- CsK2OsO4 (No. 119): DFT (r2SCAN) unit-cell volume 318.7 Å³, number of formula units Z 2
- L12 TiPt3 (No. 221): PET-OMAD-S (machine-learned potential) unit-cell volume 59.20 Å³, number of formula units Z 1
- rocksalt lanthanum monosulphide (No. 225): rVV10 unit-cell volume (Z = 4) 208.1 Å³
- Y6Rh2Zn (Immm): DFT (r2SCAN) unit-cell volume 915.5 Å³, number of atoms in the cell 36
- TaTe2 (tantalum(IV) telluride) (No. 160): rVV10 unit-cell volume (hexagonal axes) 253.4 Å³, number of atoms in the cell 9
- HfS2 (hafnium(IV) sulfide) (No. 194): HSE06+D3 unit-cell volume 127.2 Å³, number of formula units Z 2
- demicheleite-(Cl) (bismuth thiochloride) (No. 62): PBE+D3(BJ) unit-cell volume 303.4 Å³, number of formula units Z 4, volume per atom 25.28 Å³
- K2CuGa3Se6 (C2/c): r²SCAN+rVV10 unit-cell volume 2475 Å³, number of atoms in the cell 96, volume per atom 25.78 Å³
- LiSrAs (No. 187): rSCAN unit-cell volume 72.65 Å³, number of atoms in the cell 3
- BaHgPb (No. 186): DFT (r2SCAN) unit-cell volume (6 atoms) 205.6 Å³, volume per atom 34.26 Å³
- Zr3NbN2 (No. 38): DFT (PBEsol) unit-cell volume (Z = 2) 180.8 Å³, volume per atom 15.07 Å³
- Mg2NiZn3 (No. 166): hybrid DFT (HSE06) unit-cell volume (hexagonal axes) 277.8 Å³, number of atoms in the cell 18, volume per atom 15.43 Å³
- HfPtSi (No. 216): DFT (r2SCAN) unit-cell volume 223.9 Å³, number of atoms in the cell 12, volume per atom 18.66 Å³
- Cs2TlInF6 (Fm-3m): PET-OMat-S (machine-learned potential) unit-cell volume (Z = 4) 892.3 Å³
- PdCo3Ni4Ge4 (No. 156): DFT (r2SCAN) (remark: doubtful: the cells may be in different spin or electronic states, so their differences needn't come from the stated change) unit-cell volume (12 atoms) 145.3 Å³, volume per atom 12.11 Å³
- ScIr4ZnGa2 (No. 123): DFT (r2SCAN) unit-cell volume 114.3 Å³, number of atoms in the cell 8, volume per atom 14.29 Å³
- Ca3PtCu3 (C2/m): DFT (r2SCAN) unit-cell volume (28 atoms) 604.2 Å³, volume per atom 21.58 Å³
- RbCd2BO3Cl2 (No. 155): SevenNet-l3i5 (machine-learned potential) unit-cell volume (hexagonal axes) 727.1 Å³, number of atoms in the cell 27, volume per atom 26.93 Å³
- Ti4GaC2 (No. 63): r²SCAN+rVV10 unit-cell volume 361.5 Å³, number of formula units Z 4
- VAu (No. 129): N12 (remark: doubtful) unit-cell volume 61.08 Å³, number of atoms in the cell 4
- Ba6As2I3Cl (C2/m): r²SCAN+rVV10 unit-cell volume 937.7 Å³, number of formula units Z 2, volume per atom 39.07 Å³
- Ca2SnPtO6 (No. 12): DFT (LDA) unit-cell volume (20 atoms) 226.6 Å³, volume per atom 11.33 Å³
- NiAu7 (No. 225): DFT (r2SCAN) unit-cell volume 535.0 Å³, number of atoms in the cell 32
- Ba2Zn4Si3Ge (No. 38): hybrid DFT (HSE06) unit-cell volume 417.8 Å³, number of formula units Z 2